First-principles data

Crystal & Symmetry & Functional & net magnetic moment [μB per formula unit] \\
\hline
magnesium ferrite & Imma, orthorhombic & r²SCAN+rVV10 & 0.00 \\
BaCdFe4O8 & Imm2 & DFT (r2SCAN) & 0.00 \\